Computed values

According to r2SCAN+rVV10, CsK2TlI4 (P2/m) has an energy separation between the two highest valence bands of 0.31 eV.